Computed values

## NaFeB₄ [Pbam]
a learned potential, quasi-harmonic to first order, on a structure that the potential relaxed and DFT didn't results
axial thermal expansivity (1/c)(dc/dT) at 300 K from an ML potential: 8.7 ×10⁻⁶ K⁻¹

## Zr₅Pb₃P [P6₃/mcm]
a learned potential, quasi-harmonic to first order, on a structure that the potential relaxed and DFT didn't results
axial thermal expansivity (1/c)(dc/dT) at 300 K from an ML potential: 12.4 ×10⁻⁶ K⁻¹

## Zr₃Nb₂Al₃B [P6₃/mcm]
a learned potential, quasi-harmonic to first order, on a structure that the potential relaxed and DFT didn't results
axial thermal expansivity (1/c)(dc/dT) at 300 K from an ML potential: 8.2 ×10⁻⁶ K⁻¹

## Zr₅Rh₃N [P6₃/mcm]
a learned potential, quasi-harmonic to first order, on a structure that the potential relaxed and DFT didn't results
axial thermal expansivity (1/c)(dc/dT) at 300 K from an ML potential: 16.8 ×10⁻⁶ K⁻¹

## LuCrC₂ [Pnma]
a learned potential, quasi-harmonic to first order, on a structure that the potential relaxed and DFT didn't results
axial thermal expansivity (1/c)(dc/dT) at 300 K from an ML potential: 5.2 ×10⁻⁶ K⁻¹

## LaRu4Bi12 [Im-3]
a learned potential, quasi-harmonic to first order, on a structure that the potential relaxed and DFT didn't results
axial thermal expansivity (1/c)(dc/dT) at 300 K from an ML potential: 11.3 ×10⁻⁶ K⁻¹

## Sc₃P [Pnma]
a learned potential, quasi-harmonic to first order, on a structure that the potential relaxed and DFT didn't results
axial thermal expansivity (1/c)(dc/dT) at 300 K from an ML potential: 7.5 ×10⁻⁶ K⁻¹

## HoPd₆Ge₃ [P6̄m2]
a learned potential, quasi-harmonic to first order, on a structure that the potential relaxed and DFT didn't results
axial thermal expansivity (1/c)(dc/dT) at 300 K from an ML potential: 12.9 ×10⁻⁶ K⁻¹